YbAg [Pm-3m]
functional: r2SCAN
reflection dip wavelength λ_dip: 600 nm
minimum reflectance of the dip: 49 %

Sn2AuBaAs [Cmcm]
functional: r2SCAN+rVV10
reflection dip wavelength λ_dip: 490 nm
minimum reflectance of the dip: 51 %

GaPt3La2 [Fmmm]
functional: r2SCAN
reflection dip wavelength λ_dip: 500 nm
minimum reflectance of the dip: 43 %

Ba6PSe2Br3 [C2/m]
functional: r2SCAN+rVV10
reflection dip wavelength λ_dip: 730 nm
minimum reflectance of the dip: 1 %